First-principles data

## Ag1 Ti2 in I4/mmm
PBEsol+DMFT results
linear specific heat coefficient γ: 4.869 mJ/(mol K²)

## As1 Ni5 in C2/m, (110) slab, 4.1 Å film
PBEsol+DMFT results
linear specific heat coefficient γ: 65.70 mJ/(mol K²)

## Nb3 Rh1 in Pm-3n
PBEsol+DMFT results
linear specific heat coefficient γ: 9.136 mJ/(mol K²)

## Bi1 Co1 in P6_3/mmc
GGA-PBEsol results
standard entropy at 298.15 K: 78.18 J/(mol K)

## bismuth trioxide (Bi2O3) in P2_12_12_1
a learned potential, harmonic, on a structure that the potential relaxed and DFT didn't results
MLIP ratio of the top to the bottom of the first phonon gap (1 if gapless): 1.05
zero-point energy from a machine-learned potential: 43.6 meV/atom
vibrational entropy at 298 K from a machine-learning potential: 152.0 J/(mol K)
experiment: Bi2O3 (monoclinic, P21/c): standard entropy 151 J/(mol K)

## Fe1 Ge2 Mg6 in P-62m, -4.5% biaxial strain in the (11-20) plane, other dimensions held
PBEsol+DMFT results
linear specific heat coefficient γ: 107.28 mJ/(mol K²)

## NiCuSn in Imma, at 4.5 GPa
PBEsol+DMFT results
linear specific heat coefficient γ: 5.172 mJ/(mol K²)

## B1 Co3 Sn1 in Pm-3m, +2.25% shear strain between [001] and [110]
PBEsol+DMFT results
linear specific heat coefficient γ: 8.815 mJ/(mol K²)

## Co1 Ru1 Sc6 in I4/mmm
r²SCAN results
energy above the ground-state hull: 33 meV/atom
energy of cohesion: 4.63 eV/atom
DOS at the Fermi level: 0.62 per eV per atom
bare Sommerfeld coefficient: 11.76 mJ/(mol K²)
crystal density: 4.30 g/cc

## Co4 Rh3 in R-3m, (11-20) slab, 3.9 Å film
PBEsol+DMFT results
linear specific heat coefficient γ: 180.39 mJ/(mol K²)

## Ir2 La1 Ni1 Sc2 Sn3 in Amm2
r²SCAN results
energy above the ground-state hull: 114 meV/atom
energy of cohesion: 5.25 eV/atom
DOS at the Fermi level: 0.39 per eV per atom
bare Sommerfeld coefficient: 8.28 mJ/(mol K²)
crystal density: 9.52 g/cc
formation enthalpy with spin-orbit coupling: -0.723 eV/atom

## P5 S1 Y6 in C2/m
r²SCAN results
energy above the ground-state hull: 0.0 meV/atom
energy of cohesion: 5.71 eV/atom
DOS at the Fermi level: 0.16 per eV per atom
bare Sommerfeld coefficient: 4.6 mJ/(mol K²)
crystal density: 4.41 g/cc

## La1 Pt2 Ti2 in I4/mmm
r²SCAN results
energy above the ground-state hull: 36 meV/atom
energy of cohesion: 5.89 eV/atom
DOS at the Fermi level: 0.81 per eV per atom
bare Sommerfeld coefficient: 9.55 mJ/(mol K²)
crystal density: 10.01 g/cc
formation enthalpy with spin-orbit coupling: -0.962 eV/atom

## 3R-NbS2 in R3m, +2.25% shear strain between [11-20] and [1-100]
PBEsol+DMFT results
linear specific heat coefficient γ: 7.536 mJ/(mol K²)
experiment: unstrained NbS2 (phase not stated): Sommerfeld coefficient 10.71 mJ/(mol K²)

## Ge1 Rh4 Sn3 in Pm
r²SCAN results
energy above the ground-state hull: 40 meV/atom
energy of cohesion: 4.91 eV/atom
DOS at the Fermi level: 0.39 per eV per atom
bare Sommerfeld coefficient: 7.28 mJ/(mol K²)
crystal density: 9.73 g/cc
formation enthalpy with spin-orbit coupling: -0.476 eV/atom

## Ba2 Mn1 O6 Sr1 in Fm-3m
PBEsol+DMFT results
linear specific heat coefficient γ: 45.76 mJ/(mol K²)

## As1 Sc6 Se5 in C2/m
r²SCAN results
energy above the ground-state hull: 13 meV/atom
energy of cohesion: 5.11 eV/atom
DOS at the Fermi level: 0.49 per eV per atom
bare Sommerfeld coefficient: 13.9 mJ/(mol K²)
crystal density: 5.00 g/cc

## Hf1 Ru5 Zr4 in P4/mmm
r²SCAN results
energy above the ground-state hull: 1 meV/atom
energy of cohesion: 6.81 eV/atom
DOS at the Fermi level: 0.26 per eV per atom
bare Sommerfeld coefficient: 6.1 mJ/(mol K²)
crystal density: 10.12 g/cc
formation enthalpy with spin-orbit coupling: -0.750 eV/atom

## Sc3Ni8Bi in P3m1
r²SCAN results
energy above the ground-state hull: 105 meV/atom
energy of cohesion: 4.64 eV/atom
DOS at the Fermi level: 0.65 per eV per atom
bare Sommerfeld coefficient: 18.5 mJ/(mol K²)
crystal density: 8.17 g/cc
formation enthalpy with spin-orbit coupling: -0.328 eV/atom

## Co1 Mg1 O6 Ru1 in P-31c
r2SCAN+U results
energy above the ground-state hull: 122 meV/atom
DOS at the Fermi level: 0.27 per eV per atom
bare Sommerfeld coefficient: 5.67 mJ/(mol K²)
crystal density: 5.10 g/cc

## Br9 Cs3 In1 Pu2 in C2/m
r2SCAN+rVV10 results
energy above the ground-state hull: 95 meV/atom
energy of cohesion: 3.52 eV/atom
DOS at the Fermi level: 0.45 per eV per atom
bare Sommerfeld coefficient: 15.8 mJ/(mol K²)
crystal density: 4.65 g/cc
formation enthalpy with spin-orbit coupling: -1.769 eV/atom

## CoPd6Zn5 in Immm
r²SCAN results
energy above the ground-state hull: 30 meV/atom
energy of cohesion: 3.55 eV/atom
DOS at the Fermi level: 0.25 per eV per atom
bare Sommerfeld coefficient: 7.1 mJ/(mol K²)
crystal density: 10.22 g/cc

## CaMnRhP2 in I-4m2
PBEsol+DMFT results
linear specific heat coefficient γ: 6.255 mJ/(mol K²)

## CsHoZnTe3 in Cmcm
r2SCAN+rVV10 results
heat capacity C_v at 50 K: 85.2 J/(mol K)
heat capacity C_v at 100 K: 125.4 J/(mol K)
heat capacity C_v at 200 K: 142.8 J/(mol K)
heat capacity C_v at 298 K: 146.4 J/(mol K)
heat capacity C_v at 600 K: 148.8 J/(mol K)
heat capacity C_v at 1000 K: 149.4 J/(mol K)

## glassy IGO (Ga:In = 62:38)
r2SCAN+rVV10 results
remark: a learned potential made the glass
lattice vibrational entropy at 300 K: 2.47 k_B per atom
phonon zero-point energy: 67.0 meV/atom

## Ga1 Ge1 O3 in P-31m
r2SCAN, harmonic, at constant volume results
harmonic phonon specific heat C_ph at 298 K using the r2SCAN functional: 91.0 J/(mol K)

## Co1 Fe3 Mn2 in C2/m
PBEsol+DMFT results
linear specific heat coefficient γ: 49.578 mJ/(mol K²)

## Co2 Cs1 S2 in I4/mmm
PBEsol+DMFT results
linear specific heat coefficient γ: 23.410 mJ/(mol K²)

## Ag1 Co1 F6 Rh1 in P312
r2SCAN+U results
heat capacity C_v at 50 K: 46.8 J/(mol K)
heat capacity C_v at 100 K: 99.0 J/(mol K)
heat capacity C_v at 200 K: 162.0 J/(mol K)
heat capacity C_v at 298 K: 190.8 J/(mol K)
heat capacity C_v at 600 K: 215.1 J/(mol K)
heat capacity C_v at 1000 K: 220.5 J/(mol K)

## C15 ZrZn2
r2SCAN, harmonic results
first phonon band gap edge ratio from r2SCAN (upper/lower, 1 when there is no gap): 1
ZPVE (r²SCAN): 27.9 meV/atom
entropy of lattice vibrations at 298 K at the r2SCAN level: 103.2 J/(mol K)

## YbHgO2 in R-3m
r²SCAN results
energy above the ground-state hull: 193 meV/atom
energy of cohesion: 4.12 eV/atom
DOS at the Fermi level: 0.39 per eV per atom
bare Sommerfeld coefficient: 3.64 mJ/(mol K²)
crystal density: 9.98 g/cc
formation enthalpy with spin-orbit coupling: -2.099 eV/atom

## B1 Ba2 Ga1 Pd6 in R-3m
r²SCAN results
energy above the ground-state hull: 36 meV/atom
energy of cohesion: 4.36 eV/atom
DOS at the Fermi level: 0.42 per eV per atom
bare Sommerfeld coefficient: 10.0 mJ/(mol K²)
crystal density: 8.46 g/cc